Computed values

With HSE06, we obtain for ZrPb5BaO8 [Immm, orthorhombic] a calculated electronic band gap of 1.67 eV.

With r2SCAN, we obtain for grossite (calcium dialuminate) a calculated electronic band gap of 4.77 eV.

Calculations on Lu2BaO4 [Pnma, orthorhombic] with r2SCAN+rVV10 yield a calculated electronic band gap of 3.49 eV.

Calculations on CrW2Se4S2 [Pc] with HSE06 yield a calculated electronic band gap of 0.00 eV.

Calculations on Sr2TaO4 [I4/mmm] (+3% uniaxial strain along [100]) with MS-B86bl yield a calculated electronic band gap of 0.00 eV.

With an optimally tuned hybrid with spin-orbit coupling, we obtain for Sr3Ga2N4 [Pnna] a calculated electronic band gap of 2.94 eV.

Calculations on ThScZn2Ga2 [P-3m1] with r2SCAN yield a calculated electronic band gap of 0.00 eV.

Calculations on ordered Rb0.75Li0.25Si [P213, cubic] with HSE06 yield a calculated electronic band gap of 2.08 eV.

Calculations on BeK4As2 [R-3m, rhombohedral] with HSE06 yield a calculated electronic band gap of 1.61 eV.

Calculations on C11H15ClN4O2 [P-1, triclinic] with r2SCAN+rVV10 yield a calculated electronic band gap of 2.29 eV.

With HSE06, we obtain for Cd3MgRb4Cl12 [Im-3m, cubic] a calculated electronic band gap of 3.65 eV.

With PBEsol, we obtain for Ni6VGe6 [P6/mmm, hexagonal] a calculated electronic band gap of 0.00 eV.

With HSE06, we obtain for PdAgAsO6 [P-31c, trigonal] a calculated electronic band gap of 1.11 eV.

With r2SCAN, we obtain for Hf2NbGa [P4/mmm] a calculated electronic band gap of 0.00 eV.

Calculations on a (010) slab of In3BAs2Sb2 [Cm, monoclinic] (6.3 Å film) with HISS+SOC yield a calculated electronic band gap of 0.78 eV.

Calculations on AgIr2Ru3 [P3m1, trigonal] with r2SCAN yield a calculated electronic band gap of 0.00 eV.

Calculations on Nb3AgSr3O11 [Cmc21, orthorhombic] with r2SCAN yield a calculated electronic band gap of 1.99 eV.

Calculations on C7H8OS2 [Pca21] with HSE06 yield a calculated electronic band gap of 3.63 eV.

With evGW0@r2SCAN, we obtain for Bi2Cs2O5 [P1, triclinic] a calculated electronic band gap of 3.42 eV.

Calculations on PtTiSi [Pnma, orthorhombic] with BEEF-vdW yield a calculated electronic band gap of 0.00 eV.

Calculations on NiSiO3 [R-3] (on the lattice of NiGeO3) with PBEsol yield a calculated electronic band gap of 0.86 eV.

Calculations on RbTaCl6 [R-3m] with HSE06 yield a calculated electronic band gap of 3.57 eV.

Calculations on PbSr4O5 [I4/mmm, tetragonal] with PBEsol yield a calculated electronic band gap of 0.82 eV.

In experiments on As2Se3 (P21/c), the band gap is 1.85 eV. With LDA, we obtain for alpha-arsenic selenide a calculated electronic band gap of 1.15 eV.